First-principles data

Crystal	Symmetry	Method	Result
Ta3HfC2	P63/mmc	AM05	volume of the unit cell (12 atoms) 168.3 Å³; volume per atom 14.02 Å³
Sr4GeS2	I41/amd	r2SCAN	cell volume V (Z = 4) 897.1 Å³
MoCu3Al2	P4/mmm	HSE06	cell volume V 78.91 Å³; number of atoms in the cell 6
Ag2CdSnSe4	Pm	r2SCAN	unit cell volume 226.2 Å³; number of formula units Z 1; volume per atom 28.27 Å³
La2PdCuSb4	P-4m2	PET-MAD-S 1.6 (machine-learned potential)	unit cell volume 202.3 Å³; number of atoms in the cell 8
FeGa8Si7O28	P1	r2SCAN	cell volume (44 atoms) 489.3 Å³
InAlO3	Pm-3m	r2SCAN	volume of the unit cell (Z = 1) 49.29 Å³
NiAs-type SnCu	P63/mmc	MACE-MPA-0 (machine-learned potential)	cell volume (4 atoms) 77.47 Å³
Pb4At7I	Cm	r²SCAN+rVV10	cell volume 1063 Å³; number of atoms in the cell 24
ZrAuAg2	Pmm2	WC	unit-cell volume (Z = 1) 72.53 Å³
RaMo6O12	I4/m	HSE06	cell volume (Z = 4) 917.3 Å³; volume per atom 12.07 Å³
2H-WS2	P63/mmc	r2SCAN	unit cell volume 114.6 Å³; number of formula units Z 2